1. PbHSe (P21/c): r2SCAN+rVV10 field gradient Vzz (Se) 0.24 ×10²¹ V/m², field gradient's asymmetry (Se) 0.58
2. La2ZrPt4Ge3 (P-4m2): r2SCAN meta-GGA field gradient Vzz (La) 7.28 ×10²¹ V/m², field gradient's asymmetry (La) 0.20, quadrupole coupling size (La) 36.2 MHz, highest NQR line (La) 7.74 MHz, field gradient Vzz (Zr) 6.46 ×10²¹ V/m², field gradient's asymmetry (Zr) 0.00